crystal & space group & functional & result \\
\hline
KNaAl2S4 & C2 & HSEsol & cell volume V 398.9 Å³; number of formula units Z 2; volume per atom 24.93 Å³ \\
Cd3O9PbSi2 & P2_1/c & r²SCAN & cell volume V (60 atoms) 775.2 Å³ \\
CdGaGeInN4 & P1 & r²SCAN & conventional cell volume 211.8 Å³; number of atoms in the cell 16 \\
V2MoSe4Te2 & P-6m2 & rev-vdW-DF2 & conventional cell volume 200.7 Å³; number of formula units Z 1; volume per atom 22.30 Å³ \\
Ba2Bi2Sn & Immm & MACE-MPA-0 (machine-learned potential) & cell volume 384.5 Å³; number of formula units Z 2 \\
Cr3WSb8 & P422 & MACE-MPA-0 (machine-learned potential) & unit cell volume (Z = 1) 251.6 Å³ \\
C4Gd & C2/m & r²SCAN & unit cell volume 231.8 Å³; number of formula units Z 4 \\
SrPO3F & P21/c & SevenNet-0 (machine-learned potential) & cell volume V 343.0 Å³; number of formula units Z 4; volume per atom 14.29 Å³ \\
Ge3Nb5 & I4/mcm & r²SCAN & unit cell volume (Z = 4) 533.4 Å³ \\
AlIn2N4Sc & R3m & vdW-DF-cx & unit-cell volume (hexagonal axes) 273.7 Å³; number of formula units Z 3 \\
L11 CuNi & - & PBEsol & volume of the conventional unit cell (hexagonal axes, 6 atoms) 64.45 Å³ \\
NiSiTi & P4/nmm & PBE & unit cell volume 80.82 Å³; number of atoms in the cell 6 \\